Calculated properties

At the PET-MAD-S 1.6+D3(BJ) (machine-learned potential) level, a 2D sheet of In$_{2}$SeS (space group P3m1, No. 156) (1 monolayer) shows a cleaving energy of 0.30 J m⁻². At the PET-MAD-S 1.6+D3(BJ) (machine-learned potential) level, a 2D sheet of WSSe (space group Imm2, No. 44) (1 monolayer) shows a cleaving energy of 0.46 J m⁻². According to DFT-LDA, a 2D sheet of 1T-TiSe$_{2}$ (4L) has a cleaving energy of 0.33 J m⁻². According to DFT-LDA, a 2D sheet of GeSb$_{2}$S$_{2}$Te$_{2}$ (space group R3m, No. 160) (2L) has a cleaving energy of 0.37 J m⁻². At the rev-vdW-DF2 level, a 2D sheet of GeTiO$_{3}$ (space group R-3, No. 148) (2L) shows a cleaving energy of 0.19 J m⁻². At the CHGNet 0.3.0+D3(BJ) (machine-learned potential) level, a sheet of 2H-PbI2 (space group P-3m1) (1 layer) shows a cleaving energy of 0.19 J m⁻². According to PET-MAD-S 1.6+D3(BJ) (machine-learned potential), a 2D sheet of MgZnBr$_{4}$ (space group P2/m, No. 10) (2L) has a cleaving energy of 0.24 J m⁻². At the PET-MAD-S 1.6+D3(BJ) (machine-learned potential) level, a 2D sheet of InS (space group P6$_{3}$/mmc, No. 194) (4L) shows a cleaving energy of 0.32 J m⁻². According to r2SCAN+D3(BJ), a 2D sheet of Sn$_{2}$S$_{3}$Se (space group C2/m, No. 12) (2L) has a cleaving energy of 0.29 J m⁻². According to PBE+D3(BJ), a 2D sheet of BiSb$_{5}$Te$_{9}$ (space group Cm, No. 8) (2L) has a cleaving energy of 0.46 J m⁻². At the rev-vdW-DF2 level, a 2D sheet of alpha-GeSe (space group Pnma, No. 62) (2L) (remark: doubtful) shows a cleaving energy of 0.47 J m⁻². At the PBE+D3(BJ) level, a 2D sheet of Hf$_{2}$ZrS$_{3}$Se$_{3}$ (space group Cm, No. 8) (2L) shows a cleaving energy of 0.43 J m⁻².